Simulation summary

At the HSE level, the Zn 2p3/2 XPS peak of alpha-Zn2V2O7 [C2/c, No. 15] shows a binding energy relative to the valence band maximum of 1016.00 eV.

At the HSE level, the Ti 2p3/2 XPS peak of BaSr3Ti4O12 [I4mm, No. 107] shows a binding energy relative to the valence band maximum of 455.51 eV.

At the HSE level, the Se 3d5/2 XPS peak of LaPSe4 [P2_1/m, No. 11] shows a binding energy relative to the valence band maximum of 52.65 eV.

At the r²SCAN level, the Ga 2p XPS peak of chalcopyrite AgGaS2 (reference: gallium, in space group 64) shows a binding energy relative to the valence band maximum of 1116.95 eV, a core-level binding energy shift of 0.55 eV, a core-level shift in the initial-state approximation of -0.48 eV and a final-state contribution to the core-level shift of 1.03 eV.

At the r²SCAN level, the S 2p XPS peak of Ga2TeS4 [I4/m, No. 87] (reference: 2H-TaS2, in space group 194) shows a binding energy relative to the valence band maximum of 161.32 eV, a core-level binding energy shift of 0.51 eV, a core-level shift in the initial-state approximation of 0.14 eV and a final-state contribution to the core-level shift of 0.37 eV.